DFT results

compound	symmetry	system	theory	remark	surface energy σ [J/m²]
PtSnSe	Pca21	(100) surface, 6.3 Å film	HSEsol+SOC	doubtful: it includes the strain energy of another functional's geometry	0.95
Be2SbI (112) surface	I-42d	-	r2SCAN+rVV10	-	0.52
FeB-type hafnium monosilicide (210) surface	-	-	r²SCAN	-	1.58
LiCdInSe3 (010) surface	Cm	8.4 Å film	vdW-DF-C09	doubtful: it includes the strain energy of another functional's geometry	0.51
Zr2Co2Pb (110) surface	P4/mbm	-	r²SCAN	-	1.58
Sr2NiReO6 (001) surface	I4/m	outermost layer a half layer of Sr2O2, subsurface NiReO4	r²SCAN	-	1.17
SrBeGeO4 (001) surface	Cc	-	r²SCAN	may be polar	1.34
CoCuSn6	R-3	(10-10) surface, 3.5 Å film	BEEF-vdW	doubtful: it includes the strain energy of another functional's geometry	0.49
RbHg2 (001) surface	Imma	outermost layer 2 Hg, subsurface Rb	r²SCAN	-	0.30
BeIn6As4Se4 (102) surface	P-42m	-	r2SCAN+rVV10	-	0.64
Ba2NH (barium hydride nitride)	P-3m1	(11-20) surface plane, 5.8 Å film	r²SCAN	-	0.64
CeHf3O8	P-1	(11-2) surface	r²SCAN	-	1.05
Cd15Be4InS20	P1	(111) surface	r²SCAN	-	0.52
SrZrN2 (10-14) surface	R-3m	-	r²SCAN	-	0.78
Ba4B2ON4	Cmce	(001) surface, ending in Ba over 2 N	r²SCAN	-	0.73
monoclinic aluminum orthoniobate (40-1) surface	-	-	r²SCAN	-	0.90